Task: estimate the r2SCAN meta-GGA result for AgGaGeSe4 [I-4].
Answer: atomic volume 25.5 A^3/atom

Q: What does r2SCAN+D3 give for AgIO3 [Pca21]?
A: The formation energy is -0.34 eV/atom.
In the lab, AgIO3 (Pca21) shows a formation enthalpy of -171.1 kJ/mol (298 K).

Q: What does r2SCAN meta-GGA give for ScTiNiIr [F-43m]?
A: The atomic volume is 15.2 A^3/atom.

Q: What does r2SCAN meta-GGA give for Al5P2AsSb2 [R3m] (in the Ga5P2AsSb2 lattice)?
A: The avg. NN distance rNN is 2.456 Å and the average Al-site bond length (4 nearest neighbors) is 2.504 Å.

Task: estimate the MACE-MPA-0 (machine-learned potential) result for Zn3CdO4 (zinc cadmium oxide) [Pmmm].
Answer: softest optical mode frequency at q = 0 (negative if unstable) -133.7 1/cm

Task: estimate the r2SCAN meta-GGA result for CaPd4P2 (calcium palladium phosphide) [P42/mnm].
Answer: elastic shear modulus 39 GPa and elastic modulus 106 GPa

Task: estimate the r2SCAN meta-GGA result for Y2Pd3ZnGe4 (yttrium palladium zinc germanide) [P-4m2].
Answer: EFG tensor eigenvalue Vzz for Y 4.81 ×10²¹ V/m², EFG asymmetry parameter η at the Y site 0.02, EFG tensor eigenvalue Vzz for Zn -1.39 ×10²¹ V/m², EFG asymmetry parameter η at the Zn site 0.00, absolute value of the nuclear quadrupole coupling constant of zinc 4.11 MHz and Zn NQR frequency ν_NQR (highest line) 1.23 MHz

Task: estimate the r2SCAN+rVV10 with HSE06 band edges result for PtSeTe on Mo0.25W0.75Te2 (remark: this method failed a lab check: barrier for holes).
Answer: valence band offset of Mo0.25W0.75Te2 with respect to PtSeTe -0.066 eV

Task: estimate the HSE06 hybrid DFT result for Rb3NiH5 (rubidium nickel hydride) [P4/mbm].
Answer: calculated smallest direct gap 3.74 eV and calculated electronic band gap Eg with SOC included 3.66 eV

Q: What does r2SCAN with HSE06's shift give for amorphous Ge44As21Se35 (remark: a learned potential made the glass; this method failed a lab check: Tauc gap, between like materials)?
A: The calculated optical gap E_opt from Tauc extrapolation is 0.680 eV.

Q: What does r2SCAN meta-GGA give for Sc2Ni2Al intermetallic [C2/c]?
A: The density of states at the Fermi level is 0.67 per eV per atom.

Q: What does r2SCAN meta-GGA give for Pt2MnAl intermetallic [P4/mmm]?
A: The EFG tensor eigenvalue Vzz for Mn is -1.51 ×10²¹ V/m², the EFG asymmetry parameter η at the Mn site is 0.00, the absolute value of the nuclear quadrupole coupling constant of manganese is 12.0 MHz, the Mn NQR frequency ν_NQR (highest line) is 3.61 MHz, the EFG tensor eigenvalue Vzz for Al is -0.78 ×10²¹ V/m² and the EFG asymmetry parameter η at the Al site is 0.00.